Computed values

According to r²SCAN+rVV10, Zn$_{2}$TeSe [R3m] has a largest acousto-optic figure of merit for longitudinal sound of 7.57 10⁻¹⁵ s³/kg, a largest Brillouin figure n⁷p²/ρv of 25.1 10⁻⁹ m² s/kg, a change of the mean refractive index with pressure of -3.76 10⁻³ per GPa and a largest stress-optic coefficient of 25.7 per TPa. According to r²SCAN+rVV10, ZnCN$_{2}$ [I$\bar{4}$2d] has a largest acousto-optic figure of merit for longitudinal sound of 3.43 10⁻¹⁵ s³/kg, a largest Brillouin figure n⁷p²/ρv of 174 10⁻⁹ m² s/kg, a change of the mean refractive index with pressure of 8.89 10⁻³ per GPa and a largest stress-optic coefficient of 17.2 per TPa. According to r²SCAN+rVV10, ZrOTe [P4/nmm] has a largest acousto-optic figure of merit for longitudinal sound of 1137.69 10⁻¹⁵ s³/kg, a largest Brillouin figure n⁷p²/ρv of 3750 10⁻⁹ m² s/kg, a change of the mean refractive index with pressure of 66.37 10⁻³ per GPa and a largest stress-optic coefficient of 92.49 per TPa.